DFT results

At the r²SCAN level, RbSn in I41/acd shows an incompressibility of 13 GPa.
At the r²SCAN level, Mg2Rh4InSn in P4/mmm shows an incompressibility of 160 GPa.
At the HSE level, Zr3ScIn2Al2 in I4mm shows an incompressibility of 97 GPa.
According to r2SCAN+rVV10, Sn3TeSe2 in P-3m1 has an incompressibility of 53 GPa.
At the r²SCAN level, K2ZrO3 in Pnma shows an incompressibility of 50 GPa.
According to r2SCAN+U, KV4O8 in C2/m has an incompressibility of 146 GPa.
According to r²SCAN, Ti5Co4Pt in P4/mmm has an incompressibility of 167 GPa.
According to r²SCAN, Mg4P6ON12 in I-43m has an incompressibility of 155 GPa.
At the r²SCAN level, Zr2Co2Sn in Cmmm shows an incompressibility of 122 GPa.
According to r²SCAN, Ca2ScPd2 in P4/mbm has an incompressibility of 62 GPa.
According to r²SCAN, V5GaGe2 in I4/mcm has an incompressibility of 140 GPa.
At the r²SCAN level, Nb3Fe8In in P3m1 shows an incompressibility of 152 GPa.
According to HSE, K2GaO2F in P-3m1 has an incompressibility of 91 GPa.
According to GGA-PBEsol, InAl5N4As2 in R3 has an incompressibility of 103 GPa.
According to MACE-MPA-0 (machine-learned potential), Y3NiLi2Al3 in P-62m has an incompressibility of 52 GPa.
At the r²SCAN level, Co2ZnGa in I4/mmm shows an incompressibility of 142 GPa.